Within r2SCAN, YScO3 (P63/mmc) (remark: without LO-TO splitting) is found to have a top zone-centre optical mode of 694 1/cm.

O 1s core electrons in Ba2VO4 (P21/c) was studied in r2SCAN+U, where its binding energy relative to the valence band maximum equals 530.10 eV.

Ca2Pt2Cd (Immm) was studied in r2SCAN, where its shear modulus equals 31.1 GPa, its Young's modulus E equals 82.8 GPa, its Poisson's ratio ν equals 0.33, its calculated density equals 8.69 g/cm^3, its incompressibility K equals 78.0 GPa and its Ranganathan–Ostoja-Starzewski anisotropy index equals 0.38.

Within r2SCAN, NiPd2Zn5 (I4/mmm) is found to have an absorption cross section per particle volume (C_abs/V) for a small sphere immersed in water, 400 to 700 nm of 24 μm²/μm³ and an absorption cross section per particle volume (C_abs/V) for a small sphere immersed in water, 700 to 1350 nm of 3.9 μm²/μm³.

NaHoCdCl6 (P-31c) was studied in r2SCAN+rVV10, where its minimum Ho–Cl interatomic distance equals 2.62 Å, its minimum Cd–Cl interatomic distance equals 2.63 Å and its minimum Na–Cl interatomic distance equals 2.80 Å.

Within B3LYP, CaGe3Se4 (P1) is found to have a high-frequency relative permittivity of 8.02, a lowest optical phonon frequency at Γ of 59 1/cm and a highest phonon frequency at Γ with the non-analytical term correction of 222 1/cm.

Within r2SCAN, La16Mg3Ni4Al (R3m) is found to have a density of states at the Fermi level of 1.06 per eV per atom.

Within r2SCAN, MnFe2Pd6 (C2/m) is found to have a density of states at the Fermi level of 0.57 per eV per atom.

Within r2SCAN+SOC, electrons as charge carriers in Sr2WN3 (P-1) (remark: The undoped crystal's own electrons and holes change the coefficient by 10 μV/K or more up to 10¹⁸ per cm³ at 900 K, and the second set's often at heavier doping and lower temperature too. Those values hang on the gap, and on giving electrons and holes the same relaxation time. r2SCAN usually makes a gap too narrow. HSE06 gives these bands a gap of 1.71 eV) is found to have a peak τ-scaled power factor σS²/τ at 300 K of 7.3 ×10¹⁰ W/(m K² s), a peak τ-scaled power factor σS²/τ at 600 K of 19 ×10¹⁰ W/(m K² s) and a peak τ-scaled power factor σS²/τ at 900 K of 29 ×10¹⁰ W/(m K² s).

Cr3GaHfSe8 (R3m) was studied in PBEsol+DMFT, where its maximum long-time d-shell magnetic moment in the paramagnetic phase equals 3.206 Bohr magnetons and its maximum instantaneous local moment of a d shell equals 3.419 Bohr magnetons.

La2ZrZn (P4mm) was studied in r2SCAN, where its volume per atom equals 27 A^3/atom.

Within r2SCAN+U, Tl2GaNp3O12 (P-1) is found to have an E_form of -2.3 eV atom⁻¹.

Within r2SCAN, LaZrPt (P4/nmm) is found to have a density of states at the Fermi level of 0.78 per eV per atom.

Within r2SCAN, NbFe3B2 (Cmmm) is found to have an average Bader volume per Nb atom of 13.6 Å3, an average Bader volume per Fe atom of 10.3 Å3 and an average Bader volume per B atom of 8.3 Å3.

Within r2SCAN+D3(BJ)-ATM+SOC, the neutral Va(Sb) defect (next to 3 Al and 1 Ga) in Ga3AlAs3Sb (R3m) (48 atoms per supercell, pure elements as reference) (remark: doubtful: it includes the strain energy of another functional's geometry) is found to have an energy of formation of 2.8 eV.

Within HSE06, a (001)-oriented surface of Al2BiSb (I-42d) (top layer half a layer of Al, then BiSb, from the bulk band edges) is found to have a VBM depth below vacuum of 5.0 eV.

Within r2SCAN+U, CePu2O4 (Fd-3m) is found to have an intraband plasma frequency of 1.26 eV, an rms band velocity at the Fermi level of 1.51 ×10⁵ m/s, a ρ_0λ product of 56.0 ×10⁻¹⁶ Ω m² and a spin polarisation of the current of 44 %.

CeB4 (cerium tetraboride) (P4/mbm) was studied in r2SCAN, where its number of electrons in occupied 5d states per Ce atom equals 2.1, its centre of gravity of the occupied Ce 5d states with respect to the Fermi energy equals -3.91 eV, its number of electrons in occupied 4f states per Ce atom equals 1.1, its centre of gravity of the occupied Ce 4f states with respect to the Fermi energy equals -0.88 eV, its number of electrons in occupied 2p states per B atom equals 2.3 and its centre of gravity of the occupied B 2p states with respect to the Fermi energy equals -4.87 eV.

ScPd2Al2 (C2/m) was studied in r2SCAN, where its absorptive part of the interband relative permittivity at 0.5 eV equals 31, its absorptive part of the interband relative permittivity at 0.75 eV equals 28, its absorptive part of the interband relative permittivity at 1 eV equals 27, its absorptive part of the interband relative permittivity at 1.25 eV equals 22, its absorptive part of the interband relative permittivity at 1.5 eV equals 22 and its absorptive part of the interband relative permittivity at 2 eV equals 18.

NiRh4Ir2Pt2 (C2/m) was studied in r2SCAN, where its minimum Ni–Rh interatomic distance equals 2.64 Å, its minimum Rh–Ir interatomic distance equals 2.65 Å and its minimum Ir–Pt interatomic distance equals 2.68 Å.

Within r2SCAN+rVV10, a-Si0.66Mg0.2Ge0.14Ox (remark: a learned potential made the glass; the cells have voids) is found to have a Cahill–Pohl κ_min at 300 K of 1.0 W m⁻¹ K⁻¹, a high-temperature minimum thermal conductivity (Cahill model) of 1.2 W m⁻¹ K⁻¹, a P-wave velocity V_P of 5.57 km/s and a shear wave velocity of 3.26 km/s.

Within PET-OMAD-S (machine-learned potential), SrAuCuSi2 (I-4m2) is found to have a Voigt–Reuss–Hill shear modulus of 51.84 GPa, a Young's modulus (Voigt–Reuss–Hill average) of 130.7 GPa, a c11 of 159.5 GPa, a c12 of 36.24 GPa, a c13 of 65.99 GPa and a c33 of 168.4 GPa.

Within r2SCAN, Ba4Sc3O10 (I4/mmm) is found to have a net spin moment of 0.2 Bohr magnetons per atom.

La2Au3Zn2 (Cmcm) was studied in r2SCAN, where its EFG V_zz (Zn) equals -4.14 ×10²¹ V/m², its η_Q(Zn) equals 0.44, its magnitude of C_Q(Zn) equals 12.2 MHz and its frequency of the uppermost Zn NQR line equals 3.53 MHz.